When monoclinic Cu₃RbF₆ (No. 5) is calculated with r²SCAN, the total magnetic moment is 2.0 μB/formula unit.
When tetragonal PbCo₂La₂Si (No. 99) is calculated with HSE06 (remark: another spin order may be lower), the total magnetic moment is 3.80 μB/formula unit.
When orthorhombic InTlTeSe (No. 46) is calculated with rev-vdW-DF2, the total magnetic moment is 0.00 μB/formula unit.
We ran r²SCAN on cubic Fe₄ReY (No. 216) (remark: another spin order may be lower) and found that its total magnetic moment is 10.24 μB/formula unit.